{"compound": "K2LiAlH6", "space_group": "R-3m, rhombohedral", "system": "holes in the valence band", "method": "r2SCAN+SOC", "thermopower at room temperature for a doping level of 1e+18 cm⁻³ [uV/K]": 576, "thermopower at room temperature for a doping level of 1e+19 cm⁻³ [uV/K]": 379, "thermopower at room temperature for a doping level of 1e+20 cm⁻³ [uV/K]": 191, "thermopower at room temperature for a doping level of 1e+21 cm⁻³ [uV/K]": 63}
{"compound": "GaC4N2H4Cl3", "space_group": "C2/c", "system": "holes", "method": "r2SCAN+SOC", "thermopower at room temperature for a doping level of 1e+18 cm⁻³ [uV/K]": 721, "thermopower at room temperature for a doping level of 1e+19 cm⁻³ [uV/K]": 523, "thermopower at room temperature for a doping level of 1e+20 cm⁻³ [uV/K]": 325, "thermopower at room temperature for a doping level of 1e+21 cm⁻³ [uV/K]": 131}
{"compound": "TeS2", "space_group": "C2, monoclinic", "system": "holes in the valence band", "method": "HSE06+SOC", "thermopower at room temperature for a doping level of 1e+18 cm⁻³ [uV/K]": 536, "thermopower at room temperature for a doping level of 1e+19 cm⁻³ [uV/K]": 340, "thermopower at room temperature for a doping level of 1e+20 cm⁻³ [uV/K]": 160, "thermopower at room temperature for a doping level of 1e+21 cm⁻³ [uV/K]": 40}
{"compound": "ZrNbO4F", "space_group": "P222_1, orthorhombic", "system": "holes in the valence band", "method": "r2SCAN+SOC", "thermopower at room temperature for a doping level of 1e+18 cm⁻³ [uV/K]": 636, "thermopower at room temperature for a doping level of 1e+19 cm⁻³ [uV/K]": 439, "thermopower at room temperature for a doping level of 1e+20 cm⁻³ [uV/K]": 250, "thermopower at room temperature for a doping level of 1e+21 cm⁻³ [uV/K]": 109}
{"compound": "wurtzite-stannite Cu2CdSiSe4", "system": "holes in the valence band", "method": "r2SCAN+SOC", "remark": "The undoped crystal's own electrons and holes change the coefficient by 10 μV/K or more up to 10¹⁸ per cm³ at 900 K, and the second set's often at heavier doping and lower temperature too. Those values hang on the gap, and on giving electrons and holes the same relaxation time. r2SCAN usually makes a gap too narrow. HSE06 gives these bands a gap of 1.53 eV", "thermopower at room temperature for a doping level of 1e+18 cm⁻³ [uV/K]": 483, "thermopower at room temperature for a doping level of 1e+19 cm⁻³ [uV/K]": 291, "thermopower at room temperature for a doping level of 1e+20 cm⁻³ [uV/K]": 139, "thermopower at room temperature for a doping level of 1e+21 cm⁻³ [uV/K]": 68}
{"compound": "LuBiO4", "space_group": "P2_1/c, monoclinic", "system": "electrons in the conduction band", "method": "HSE06+SOC", "thermopower at room temperature for a doping level of 1e+18 cm⁻³ [uV/K]": -369, "thermopower at room temperature for a doping level of 1e+19 cm⁻³ [uV/K]": -183, "thermopower at room temperature for a doping level of 1e+20 cm⁻³ [uV/K]": -56}
{"compound": "LiBeAs", "space_group": "P4/nmm, tetragonal", "system": "electrons in the conduction band", "method": "HSE06+SOC", "thermopower at room temperature for a doping level of 1e+18 cm⁻³ [uV/K]": -400, "thermopower at room temperature for a doping level of 1e+19 cm⁻³ [uV/K]": -209, "thermopower at room temperature for a doping level of 1e+20 cm⁻³ [uV/K]": -66, "thermopower at room temperature for a doping level of 1e+21 cm⁻³ [uV/K]": -68}
{"compound": "CaAlSiH", "space_group": "P3m1, trigonal", "system": "electrons in the conduction band", "method": "HSE06+SOC", "thermopower at room temperature for a doping level of 1e+18 cm⁻³ [uV/K]": -539, "thermopower at room temperature for a doping level of 1e+19 cm⁻³ [uV/K]": -342, "thermopower at room temperature for a doping level of 1e+20 cm⁻³ [uV/K]": -152, "thermopower at room temperature for a doping level of 1e+21 cm⁻³ [uV/K]": -32}
{"compound": "Ge2Sb2Se5", "space_group": "P-3m1", "system": "electrons", "method": "r2SCAN+SOC", "remark": "The undoped crystal's own electrons and holes change the coefficient by 10 μV/K or more up to 10¹⁹ per cm³ at 600 K and up to 10¹⁹ at 900 K, and the second set's often at heavier doping and lower temperature too. Those values, of which some even have their sign reversed, hang on the gap, and on giving electrons and holes the same relaxation time. r2SCAN usually makes a gap too narrow. HSE06 gives these bands a gap of 0.38 eV", "thermopower at room temperature for a doping level of 1e+18 cm⁻³ [uV/K]": -309, "thermopower at room temperature for a doping level of 1e+19 cm⁻³ [uV/K]": -148, "thermopower at room temperature for a doping level of 1e+20 cm⁻³ [uV/K]": -57}
{"compound": "DyAl3(BO3)4", "space_group": "R32, rhombohedral", "system": "holes in the valence band", "method": "r2SCAN+SOC", "remark": "The holes are so heavy that they may hop rather than move in bands, which the calculation assumes", "thermopower at room temperature for a doping level of 1e+18 cm⁻³ [uV/K]": 805, "thermopower at room temperature for a doping level of 1e+19 cm⁻³ [uV/K]": 606, "thermopower at room temperature for a doping level of 1e+20 cm⁻³ [uV/K]": 408, "thermopower at room temperature for a doping level of 1e+21 cm⁻³ [uV/K]": 206}
{"compound": "NdZnAsO", "space_group": "P4/nmm, tetragonal", "system": "holes in the valence band", "method": "HSE06", "thermopower at room temperature for a doping level of 1e+18 cm⁻³ [uV/K]": 575, "thermopower at room temperature for a doping level of 1e+19 cm⁻³ [uV/K]": 378, "thermopower at room temperature for a doping level of 1e+20 cm⁻³ [uV/K]": 189, "thermopower at room temperature for a doping level of 1e+21 cm⁻³ [uV/K]": 47}
{"compound": "monoclinic ZnMoO4", "system": "electrons in the conduction band", "method": "r2SCAN+SOC", "thermopower at room temperature for a doping level of 1e+18 cm⁻³ [uV/K]": -530, "thermopower at room temperature for a doping level of 1e+19 cm⁻³ [uV/K]": -334, "thermopower at room temperature for a doping level of 1e+20 cm⁻³ [uV/K]": -154, "thermopower at room temperature for a doping level of 1e+21 cm⁻³ [uV/K]": -50}
{"compound": "BaAgBi", "space_group": "P6_3/mmc, hexagonal", "system": "electrons in the conduction band", "method": "r2SCAN+SOC", "remark": "The undoped crystal's own electrons and holes change the coefficient by 10 μV/K or more up to 10¹⁹ per cm³ at 300 K, up to 10²⁰ at 600 K and up to 10²⁰ at 900 K, and the second set's often at heavier doping and lower temperature too. Those values hang on the overlap, and on giving electrons and holes the same relaxation time. r2SCAN can close a real gap", "thermopower at room temperature for a doping level of 1e+18 cm⁻³ [uV/K]": -32, "thermopower at room temperature for a doping level of 1e+19 cm⁻³ [uV/K]": -97, "thermopower at room temperature for a doping level of 1e+20 cm⁻³ [uV/K]": -116, "thermopower at room temperature for a doping level of 1e+21 cm⁻³ [uV/K]": -32}
{"compound": "Bi2O2(SO4)", "space_group": "C2/c", "system": "holes", "method": "HSE06+SOC", "thermopower at room temperature for a doping level of 1e+18 cm⁻³ [uV/K]": 614, "thermopower at room temperature for a doping level of 1e+19 cm⁻³ [uV/K]": 416, "thermopower at room temperature for a doping level of 1e+20 cm⁻³ [uV/K]": 223, "thermopower at room temperature for a doping level of 1e+21 cm⁻³ [uV/K]": 64}
{"compound": "BaVO2(AsO4)", "space_group": "P21/c", "system": "electrons", "method": "HSE06+SOC", "remark": "The electrons are so heavy that they may hop rather than move in bands, which the calculation assumes", "thermopower at room temperature for a doping level of 1e+18 cm⁻³ [uV/K]": -745, "thermopower at room temperature for a doping level of 1e+19 cm⁻³ [uV/K]": -546, "thermopower at room temperature for a doping level of 1e+20 cm⁻³ [uV/K]": -348, "thermopower at room temperature for a doping level of 1e+21 cm⁻³ [uV/K]": -145}
{"compound": "ZrSnTe", "space_group": "P4/nmm, tetragonal", "system": "holes in the valence band", "method": "r2SCAN+SOC", "remark": "The undoped crystal's own electrons and holes change the coefficient by 10 μV/K or more up to 10²⁰ per cm³ at 300 K, up to 10²¹ at 600 K and up to 10²¹ at 900 K, and the second set's often at heavier doping and lower temperature too. Those values hang on the overlap, and on giving electrons and holes the same relaxation time. r2SCAN can close a real gap. HSE06 gives these bands no gap", "thermopower at room temperature for a doping level of 1e+20 cm⁻³ [uV/K]": 25, "thermopower at room temperature for a doping level of 1e+21 cm⁻³ [uV/K]": 37}
{"compound": "Dion–Jacobson CsNdTa2O7", "space_group": "P4/mmm, tetragonal", "system": "electrons in the conduction band", "method": "r2SCAN+SOC", "thermopower at room temperature for a doping level of 1e+18 cm⁻³ [uV/K]": -471, "thermopower at room temperature for a doping level of 1e+19 cm⁻³ [uV/K]": -272, "thermopower at room temperature for a doping level of 1e+20 cm⁻³ [uV/K]": -86, "thermopower at room temperature for a doping level of 1e+21 cm⁻³ [uV/K]": -20}
{"compound": "BaZnOSe", "space_group": "Cmcm", "system": "electrons", "method": "r2SCAN+SOC", "thermopower at room temperature for a doping level of 1e+18 cm⁻³ [uV/K]": -376, "thermopower at room temperature for a doping level of 1e+19 cm⁻³ [uV/K]": -203, "thermopower at room temperature for a doping level of 1e+20 cm⁻³ [uV/K]": -77}
{"compound": "La2TeS2", "space_group": "P-3m1, trigonal", "system": "holes in the valence band", "method": "r2SCAN+SOC", "thermopower at room temperature for a doping level of 1e+18 cm⁻³ [uV/K]": 460, "thermopower at room temperature for a doping level of 1e+19 cm⁻³ [uV/K]": 272, "thermopower at room temperature for a doping level of 1e+20 cm⁻³ [uV/K]": 135, "thermopower at room temperature for a doping level of 1e+21 cm⁻³ [uV/K]": 68}
{"compound": "ZnIn2TeSe3", "space_group": "P1, triclinic", "system": "electrons in the conduction band", "method": "HSE06+SOC", "thermopower at room temperature for a doping level of 1e+18 cm⁻³ [uV/K]": -253, "thermopower at room temperature for a doping level of 1e+19 cm⁻³ [uV/K]": -93, "thermopower at room temperature for a doping level of 1e+20 cm⁻³ [uV/K]": -27}
{"compound": "Na3Ir(NO2)6", "space_group": "R-3m, rhombohedral", "system": "electrons in the conduction band", "method": "r2SCAN+SOC", "remark": "The electrons are so heavy that they may hop rather than move in bands, which the calculation assumes", "thermopower at room temperature for a doping level of 1e+18 cm⁻³ [uV/K]": -780, "thermopower at room temperature for a doping level of 1e+19 cm⁻³ [uV/K]": -582, "thermopower at room temperature for a doping level of 1e+20 cm⁻³ [uV/K]": -383, "thermopower at room temperature for a doping level of 1e+21 cm⁻³ [uV/K]": -181}
{"compound": "Li4SrN2", "space_group": "I4_1/amd, tetragonal", "system": "electrons in the conduction band", "method": "r2SCAN+SOC", "thermopower at room temperature for a doping level of 1e+18 cm⁻³ [uV/K]": -341, "thermopower at room temperature for a doping level of 1e+19 cm⁻³ [uV/K]": -158, "thermopower at room temperature for a doping level of 1e+20 cm⁻³ [uV/K]": -45}
{"compound": "α-Li3N", "system": "electrons in the conduction band", "method": "r2SCAN+SOC", "thermopower at room temperature for a doping level of 1e+18 cm⁻³ [uV/K]": -393, "thermopower at room temperature for a doping level of 1e+19 cm⁻³ [uV/K]": -218, "thermopower at room temperature for a doping level of 1e+20 cm⁻³ [uV/K]": -117, "thermopower at room temperature for a doping level of 1e+21 cm⁻³ [uV/K]": -34}
{"compound": "Ba8Bi4OF2", "space_group": "I4/mmm, tetragonal", "system": "holes in the valence band", "method": "r2SCAN+SOC", "remark": "The undoped crystal's own electrons and holes change the coefficient by 10 μV/K or more up to 10¹⁹ per cm³ at 300 K, up to 10¹⁹ at 600 K and up to 10²⁰ at 900 K, and the second set's often at heavier doping and lower temperature too. Those values hang on the gap, and on giving electrons and holes the same relaxation time. r2SCAN usually makes a gap too narrow. HSE06 gives these bands a gap of 0.38 eV", "thermopower at room temperature for a doping level of 1e+18 cm⁻³ [uV/K]": 82, "thermopower at room temperature for a doping level of 1e+19 cm⁻³ [uV/K]": 127, "thermopower at room temperature for a doping level of 1e+20 cm⁻³ [uV/K]": 52}
{"compound": "HgAs2", "space_group": "P-3m1, trigonal", "system": "holes in the valence band", "method": "HSE06+SOC", "thermopower at room temperature for a doping level of 1e+18 cm⁻³ [uV/K]": 439, "thermopower at room temperature for a doping level of 1e+19 cm⁻³ [uV/K]": 257, "thermopower at room temperature for a doping level of 1e+20 cm⁻³ [uV/K]": 94, "thermopower at room temperature for a doping level of 1e+21 cm⁻³ [uV/K]": 18}
{"compound": "Ba3Si4", "space_group": "P42/mnm", "system": "holes", "method": "HSE06+SOC", "thermopower at room temperature for a doping level of 1e+18 cm⁻³ [uV/K]": 593, "thermopower at room temperature for a doping level of 1e+19 cm⁻³ [uV/K]": 410, "thermopower at room temperature for a doping level of 1e+20 cm⁻³ [uV/K]": 218, "thermopower at room temperature for a doping level of 1e+21 cm⁻³ [uV/K]": 70}
{"compound": "NaCa2Si3O8(OH)", "space_group": "P-1, triclinic", "system": "electrons in the conduction band", "method": "HSE06+SOC", "thermopower at room temperature for a doping level of 1e+18 cm⁻³ [uV/K]": -397, "thermopower at room temperature for a doping level of 1e+19 cm⁻³ [uV/K]": -207, "thermopower at room temperature for a doping level of 1e+20 cm⁻³ [uV/K]": -65}
{"compound": "Zn4B6O12Te", "space_group": "I-43m", "system": "electrons", "method": "HSE06+SOC", "thermopower at room temperature for a doping level of 1e+18 cm⁻³ [uV/K]": -387, "thermopower at room temperature for a doping level of 1e+19 cm⁻³ [uV/K]": -198, "thermopower at room temperature for a doping level of 1e+20 cm⁻³ [uV/K]": -61}
{"compound": "MgBe2P2", "space_group": "P-3m1, trigonal", "system": "holes in the valence band", "method": "r2SCAN+SOC", "remark": "The undoped crystal's own electrons and holes change the coefficient by 10 μV/K or more up to 10¹⁸ per cm³ at 900 K, and the second set's often at heavier doping and lower temperature too. Those values hang on the gap, and on giving electrons and holes the same relaxation time. r2SCAN usually makes a gap too narrow. HSE06 gives these bands a gap of 1.26 eV", "thermopower at room temperature for a doping level of 1e+18 cm⁻³ [uV/K]": 494, "thermopower at room temperature for a doping level of 1e+19 cm⁻³ [uV/K]": 303, "thermopower at room temperature for a doping level of 1e+20 cm⁻³ [uV/K]": 137, "thermopower at room temperature for a doping level of 1e+21 cm⁻³ [uV/K]": 36}
{"compound": "Sr2MgWO6", "space_group": "Fm-3m, cubic", "system": "holes in the valence band", "method": "HSE06+SOC", "thermopower at room temperature for a doping level of 1e+18 cm⁻³ [uV/K]": 722, "thermopower at room temperature for a doping level of 1e+19 cm⁻³ [uV/K]": 524, "thermopower at room temperature for a doping level of 1e+20 cm⁻³ [uV/K]": 328, "thermopower at room temperature for a doping level of 1e+21 cm⁻³ [uV/K]": 151}
{"compound": "Sn2As2Te5", "space_group": "P-3m1, trigonal", "system": "holes in the valence band", "method": "r2SCAN+SOC", "remark": "The undoped crystal's own electrons and holes change the coefficient by 10 μV/K or more up to 10¹⁹ per cm³ at 300 K, up to 10²⁰ at 600 K and up to 10²⁰ at 900 K, and the second set's often at heavier doping and lower temperature too. Those values hang on the gap, and on giving electrons and holes the same relaxation time. r2SCAN usually makes a gap too narrow", "thermopower at room temperature for a doping level of 1e+18 cm⁻³ [uV/K]": 161, "thermopower at room temperature for a doping level of 1e+19 cm⁻³ [uV/K]": 228, "thermopower at room temperature for a doping level of 1e+20 cm⁻³ [uV/K]": 108}
{"compound": "HgCd2Se3", "space_group": "Cc, monoclinic", "system": "holes in the valence band", "method": "r2SCAN+SOC", "remark": "The undoped crystal's own electrons and holes change the coefficient by 10 μV/K or more up to 10¹⁸ per cm³ at 600 K and up to 10¹⁹ at 900 K, and the second set's often at heavier doping and lower temperature too. Those values, of which some even have their sign reversed, hang on the gap, and on giving electrons and holes the same relaxation time. r2SCAN usually makes a gap too narrow. HSE06 gives these bands a gap of 0.81 eV", "thermopower at room temperature for a doping level of 1e+18 cm⁻³ [uV/K]": 500, "thermopower at room temperature for a doping level of 1e+19 cm⁻³ [uV/K]": 304, "thermopower at room temperature for a doping level of 1e+20 cm⁻³ [uV/K]": 132, "thermopower at room temperature for a doping level of 1e+21 cm⁻³ [uV/K]": 51}